Calculated properties

1. Cr5Al (Cmmm): DFT-r2SCAN magnetic moment 0.50 μB per atom
2. AsCaLi2P (I4mm): DFT-PBEsol density of states within about 0.2 eV of the Fermi level 0.174 states/eV per atom
3. B5NdNiO10 (P21/c): r²SCAN+U net moment without 4f moments 2 μB per formula unit, magnetisation without 4f moments 0.15 T
4. C17H17BrO5 (P21): r²SCAN+rVV10 field gradient Vzz (Br) 73.1 ×10²¹ V/m², field gradient's asymmetry (Br) 0.07, quadrupole coupling size (Br) 546 MHz, highest NQR line (Br) 273 MHz